- orthorhombic NaNpBr4 (sodium neptunium bromide) [Imma, #74]: r2SCAN+rVV10 electron density of states mass 12 m_e, effective density of conduction states at 300 K 1.1e+21 per cm³, distance to the next conduction band of its spin 0.00 eV, hole mass 3.2 m_e, hole density of states mass 6.0 m_e, effective density of valence states at 300 K 3.7e+20 per cm³
- monoclinic K3Ra2UO6 (potassium radium uranium oxide) [C2/m, #12]: r2SCAN+U electron density of states mass 1.4 m_e, effective density of conduction states at 300 K 4.3e+19 per cm³, distance to the next conduction band of its spin 0.55 eV, distance to the conduction bottom of the other spin 0.01 eV, hole density of states mass 19 m_e, effective density of valence states at 300 K 2e+21 per cm³
- triclinic K2TlMnBr6 (potassium thallium manganese bromide) [P-1, #2]: r2SCAN+U+rVV10 electron density of states mass 1.7 m_e, effective density of conduction states at 300 K 5.5e+19 per cm³, distance to the next conduction band of its spin 0.02 eV, hole mass 2.4 m_e, hole density of states mass 2.7 m_e, effective density of valence states at 300 K 1.1e+20 per cm³
- monoclinic SnSi(PO4)2 [C2/m, #12]: r²SCAN electron density of states mass 2.7 m_e, effective density of conduction states at 300 K 1.1e+20 per cm³, distance to the next conduction band 0.47 eV, hole mass 3.6 m_e, hole density of states mass 8.7 m_e, effective density of valence states at 300 K 6.4e+20 per cm³
- monoclinic Cs3SmP2S8 [P21/c, #14]: r2SCAN+rVV10 electron density of states mass 1.4 m_e, effective density of conduction states at 300 K 4e+19 per cm³, distance to the next conduction band 0.00 eV, hole mass 2.0 m_e, hole density of states mass 3.3 m_e, effective density of valence states at 300 K 1.5e+20 per cm³
- Pb6Sb6S17 [P21212]: r²SCAN electron density of states mass 0.52 m_e, effective density of conduction states at 300 K 9.3e+18 per cm³, distance to the next conduction band 0.00 eV, hole mass 5.1 m_e, hole density of states mass 4.2 m_e, effective density of valence states at 300 K 2.1e+20 per cm³
- monoclinic CH3NH3SnCl3 [Pm, #6]: r2SCAN+rVV10 electron density of states mass 0.98 m_e, effective density of conduction states at 300 K 2.4e+19 per cm³, distance to the next conduction band 0.13 eV, hole mass 0.53 m_e, hole density of states mass 0.58 m_e, effective density of valence states at 300 K 1.1e+19 per cm³
- LuGaTeO6 [P312]: r²SCAN electron density of states mass 0.42 m_e, effective density of conduction states at 300 K 6.9e+18 per cm³, distance to the next conduction band 3.48 eV, hole mass 5.4 m_e, hole density of states mass 16 m_e, effective density of valence states at 300 K 1.6e+21 per cm³
- KBaVF6 [P3m1]: r2SCAN+U electron density of states mass 15 m_e, effective density of conduction states at 300 K 1.4e+21 per cm³, distance to the next conduction band of its spin 2.17 eV, distance to the conduction bottom of the other spin 1.18 eV, hole mass 18 m_e, hole density of states mass 15 m_e
- EuP6N12H4 [Fmm2]: r²SCAN electron density of states mass 0.63 m_e, effective density of conduction states at 300 K 1.3e+19 per cm³, distance to the next conduction band of its spin 0.22 eV, distance to the conduction bottom of the other spin 0.04 eV, distance to the next valence band of its spin 0.00 eV
- hexagonal TlICl2 [P63/mmc, #194]: r2SCAN+rVV10 electron density of states mass 2.6 m_e, effective density of conduction states at 300 K 1.1e+20 per cm³, distance to the next conduction band 0.34 eV, hole mass 2.3 m_e, hole density of states mass 4.4 m_e, effective density of valence states at 300 K 2.3e+20 per cm³
- triclinic Ge2ClF4 [P1, #1]: r²SCAN electron density of states mass 1.6 m_e, effective density of conduction states at 300 K 5.2e+19 per cm³, distance to the next conduction band 0.73 eV, hole mass 5.6 m_e, hole density of states mass 7.8 m_e, effective density of valence states at 300 K 5.5e+20 per cm³
- monoclinic SrLaCuGaO5 [Cm, #8]: r²SCAN electron density of states mass 2.7 m_e, effective density of conduction states at 300 K 1.1e+20 per cm³, distance to the next conduction band of its spin 2.82 eV, hole mass 0.60 m_e, hole density of states mass 1.7 m_e, effective density of valence states at 300 K 5.6e+19 per cm³
- orthorhombic CuCrHfS4 (copper chromium hafnium sulfide) [Imma, #74]: r²SCAN electron density of states mass 0.35 m_e, effective density of conduction states at 300 K 5.3e+18 per cm³, distance to the next conduction band of its spin 0.20 eV, hole mass 0.83 m_e, hole density of states mass 1.3 m_e, effective density of valence states at 300 K 3.7e+19 per cm³
- Cu2Ti3Nb(PO4)6 [R3]: r2SCAN+U electron density of states mass 16 m_e, effective density of conduction states at 300 K 1.5e+21 per cm³, distance to the next conduction band of its spin 0.01 eV, distance to the conduction bottom of the other spin 0.02 eV, hole density of states mass 12 m_e, effective density of valence states at 300 K 1e+21 per cm³
- triclinic C14H12BrN5O2 [P-1, #2]: r2SCAN+rVV10 electron density of states mass 11 m_e, effective density of conduction states at 300 K 8.7e+20 per cm³, distance to the next conduction band 0.00 eV, hole mass 12 m_e, hole density of states mass 9.4 m_e, effective density of valence states at 300 K 7.3e+20 per cm³
- orthorhombic CrO(PO4) [Pnma, #62]: r2SCAN+U electron density of states mass 8.8 m_e, effective density of conduction states at 300 K 6.6e+20 per cm³, distance to the next conduction band of its spin 0.00 eV, hole mass 4.0 m_e, hole density of states mass 5.4 m_e, effective density of valence states at 300 K 3.1e+20 per cm³
- olivine-type LiNiAsO4: r2SCAN+U electron density of states mass 0.47 m_e, effective density of conduction states at 300 K 8.2e+18 per cm³, distance to the next conduction band of its spin 0.59 eV, hole mass 9.4 m_e, hole density of states mass 14 m_e, effective density of valence states at 300 K 1.3e+21 per cm³
- scheelite-type RbReO4: r²SCAN electron density of states mass 3.1 m_e, effective density of conduction states at 300 K 1.4e+20 per cm³, distance to the next conduction band 0.05 eV, hole mass 10 m_e, hole density of states mass 18 m_e, effective density of valence states at 300 K 1.9e+21 per cm³
- trigonal YBiIrO6 (yttrium bismuth iridium oxide) [P-31c, #163]: r²SCAN electron density of states mass 6.7 m_e, effective density of conduction states at 300 K 4.4e+20 per cm³, distance to the next conduction band of its spin 0.04 eV, hole mass 0.63 m_e, hole density of states mass 0.60 m_e, effective density of valence states at 300 K 1.2e+19 per cm³
- tetragonal BaAl2Te4 (barium aluminum telluride) [I422, #97]: r2SCAN+rVV10 electron density of states mass 0.32 m_e, effective density of conduction states at 300 K 4.5e+18 per cm³, distance to the next conduction band 1.25 eV, hole mass 0.70 m_e, hole density of states mass 1.0 m_e, effective density of valence states at 300 K 2.6e+19 per cm³
- monoclinic HoTmO2(OH)2 [Pm, #6]: r²SCAN electron density of states mass 0.46 m_e, effective density of conduction states at 300 K 7.8e+18 per cm³, distance to the next conduction band 0.57 eV, hole mass 1.5 m_e, hole density of states mass 2.4 m_e, effective density of valence states at 300 K 9.3e+19 per cm³
- monoclinic RbCuICl6 [C2, #5]: r2SCAN+rVV10 electron density of states mass 9.8 m_e, effective density of conduction states at 300 K 7.7e+20 per cm³, distance to the next conduction band of its spin 0.78 eV, hole mass 15 m_e, hole density of states mass 11 m_e, effective density of valence states at 300 K 9.1e+20 per cm³
- monoclinic K3PaU2As6 (potassium protactinium uranium arsenide) [C2/m, #12]: r2SCAN+rVV10 electron density of states mass 17 m_e, effective density of conduction states at 300 K 1.8e+21 per cm³, distance to the next conduction band of its spin 0.00 eV, hole mass 2.3 m_e, hole density of states mass 6.3 m_e, effective density of valence states at 300 K 4e+20 per cm³